Simulation summary

In the lab, unstrained C (diamond, Fd-3m) shows a band gap of 5.48 eV (0 K). With PBE0, we obtain for diamond (C) (ε = +1.6% along [001], all other strain components zero) a computed bandgap of 5.82 eV.